Calculated properties

With r2SCAN+rVV10 shifted to the HSE06 gap, we obtain for Cs2OsBrCl5 [I4mm, no. 107] a calculated onset above band gap of 0.18 eV, an onset of direct absorption at 10 per μm of 1.74 eV, a direct absorption at 589 nm of 0.068 per μm and an efficiency of an ideal solar cell 0.5 μm thick by direct absorption of 14.5 %.
With r²SCAN, we obtain for ZnReO3 [R32, no. 155] a largest atomic moment of 1.09 μB, a magnetisation of 0.00 T and a lead of parallel spins over the best other order of -105 meV per magnetic atom.
Calculations on Mg replacing Ga in perovskite YGaO3 with r2SCAN with HSE06 band edges yield an emission width at 300 K (electron capture at charge 0) of 0.65 eV.
Calculations on NbMoS3Se [P3m1, no. 156] with HSE06+D3(BJ) yield an energy of formation of -1.08 eV per atom.
Experimentally, CuAlS2 (chalcopyrite, I-42d) has a band gap of 3.35 eV and a density of 3.47 g/cm³. With HSE, we obtain for CuAlS2 [Pna21, no. 33] a calculated least direct gap of 3.30 eV and a density of 3.43 g/cm³.
Calculations on CsScSnBr6 [P312, no. 149] with HSE yield a calculated least direct gap of 3.68 eV, a calculated band gap with spin-orbit coupling of 3.56 eV and a calculated least direct gap with spin-orbit coupling of 3.58 eV.
Calculations on Cu3Y2AlO6 [C2/m, no. 12] with GGA-PBEsol yield a hole mass (harmonic mean over directions) of 2.488 m_e and a highest zone-centre vibration of the computed cell of 700.3 cm⁻¹.
Calculations on the Fm-3m SnF3 (100)/P4mm BaTiO3 (100) interface with r2SCAN+rVV10 with HSE06 band edges yield a valence offset (film less substrate) of 1.24 eV and a conduction offset (film less substrate) of 1.92 eV.